Computed values

At the WC level, BaLaCu2Sb2 (P-3m1) shows a cell volume (6 atoms) of 156.7 Å³ and a volume per atom of 26.11 Å³.
At the r²SCAN level, barium lanthanum copper oxide (Ba3La2Cu4O10) (I4mm) shows a volume of the unit cell (38 atoms) of 562.0 Å³.
At the r²SCAN level, karrooite (magnesium dititanate) shows a conventional cell volume (Z = 4) of 362.2 Å³ and a volume per atom of 11.32 Å³.
According to r²SCAN, the Ba-In-Zn compound Ba3In2Zn (P4/mmm) has a conventional cell volume of 222.7 Å³ and a number of atoms in the cell of 6.
At the GGA-PBEsol level, In2B2As3Sb (P1) shows a unit cell volume (Z = 1) of 168.1 Å³.
According to r2SCAN+D3, rhombohedral divanadium trioxide has a unit cell volume (hexagonal axes) of 294.0 Å³ and a number of atoms in the cell of 30.
At the r2SCAN+D3(BJ)-ATM level, C13H9BrN2O2S (P21/c) shows a conventional cell volume of 1223 Å³ and a number of atoms in the cell of 112.
At the r2SCAN+rVV10 level, 1T-zirconium(IV) selenide shows a cell volume V (Z = 1) of 77.04 Å³.
At the GGA-PBEsol level, the Mg-W-Rh compound Mg2WRh3 (P4/mmm) shows a unit cell volume of 87.44 Å³, a number of formula units Z of 1 and a volume per atom of 14.57 Å³.
At the GGA-PBE level, CaOsO2S (P4/mmm) shows a volume of the unit cell (5 atoms) of 78.55 Å³.
According to r²SCAN, hafnium tantalum carbide (HfTaC2) (R-3m) has a volume of the conventional unit cell (hexagonal axes) of 140.6 Å³ and a number of atoms in the cell of 12.
At the r²SCAN level, calcium yttrium selenide (CaYSe2) (P4/mmm) shows a volume of the conventional unit cell of 98.64 Å³ and a number of formula units Z of 1.
At the SCAN level, TiAuIn (F-43m) shows a volume of the conventional unit cell of 243.4 Å³ and a number of atoms in the cell of 12.
According to PBE+D3(BJ), HfZrN2Cl2 (C2/m) has a volume of the unit cell (24 atoms) of 408.5 Å³.
At the GGA-PBEsol level, barium calcium tin oxide (BaCaSn2O6) (P4/mmm) shows a cell volume (10 atoms) of 134.6 Å³.
At the r2SCANh level, monoclinic disilver telluride shows a unit cell volume of 277.4 Å³ and a number of formula units Z of 4.